With DFT-r2SCAN, we obtain for Al6NP5 [Pmm2, No. 25] a heat of formation of -0.76 eV/atom.
Calculations on KAuNpTe3 [Cmcm, No. 63] with r²SCAN+rVV10 yield a heat of formation of -0.98 eV/atom.
With Boltzmann equation in r²SCAN, we obtain for Li2MgCdP2 [P-4m2, No. 115] a r2SCAN BTE coherent share of κ_lat at 300 K of 4.02 %, a κ_L,max/κ_L,min at 300 K (r2SCAN, BTE) of 1.25, a lattice contribution to the thermal conductivity along the least conducting axis at 300 K, calculated by solving the BTE with the r²SCAN functional of 3.23 W/(m K), a mean relative spectral width of the phonon modes at 300 K from Boltzmann transport theory at the r²SCAN level of 2.15 % and an average lattice thermal conductivity at 300 K (r2SCAN) of 3.77 W/(m K).
Calculations on Ca9Ga10Nb2Si6O42 [P1] with DFT-HSE06 yield a maximum absolute site-projected moment within O spheres of 0.60 μB.
With DFT-r2SCAN, we obtain for HgPt2Se3 [P-3m1] a (ρλ)_max (worst transport axis) of 121 ×10⁻¹⁶ Ω m².
Calculations on MgSeO4 [Cmce, No. 64] with DFT-r2SCAN yield a vibrational contribution to the free energy at 50 K of 76 meV per atom, a vibrational contribution to the free energy at 100 K of 74 meV per atom, a vibrational contribution to the free energy at 200 K of 65 meV per atom, a vibrational contribution to the free energy at 298 K of 49 meV per atom, a vibrational contribution to the free energy at 600 K of -34 meV per atom and a vibrational contribution to the free energy at 1000 K of -198 meV per atom.
With DFT (LDA), we obtain for Fe2PtB2 [P4/mbm] an elastic stiffness coefficient c13 of 244.8 GPa, an elastic stiffness coefficient c33 of 333.5 GPa, an elastic stiffness coefficient c44 of 154.6 GPa, a highest spin moment of any atom of 1.518 μB, an E_MCA (positive: easy axis, negative: easy plane) of -0.158 meV per atom and a K_u of -2.729 MJ/m³.
Calculations on Ba2B6O9(OH)4 [P21, No. 4] with DFT-PBE yield a heat of formation of -2.26 eV/atom.
Calculations on Ba2Hf7O16 [R-3] with DFT-r2SCAN yield a Pugh ratio (K/G) of 2.18, a P-wave velocity V_P of 5.89 km/s, a shear wave velocity of 3.14 km/s, a mean sound velocity v_m of 3.51 km/s, a θ_Debye of 445 K and a κ_min of 1.2 W/(m K).
Calculations on Na_{i} migration in tetragonal SrTiO3 (q=+1) with DFT-HSE06 (remark: this method missed its lab check) yield an energy barrier for migration in three dimensions of 0.95 eV.
Calculations on Ca3GaSi3 [Imm2] with DFT-r2SCAN yield an average QTAIM charge of Ca of 1.35 e, an average QTAIM charge of Ga of -0.61 e and an average QTAIM charge of Si of -1.15 e.
With DFT-r2SCAN, we obtain for the (001) surface of Ta3B2 [P4/mbm, No. 127] a surface formation energy of 3.84 J m-2.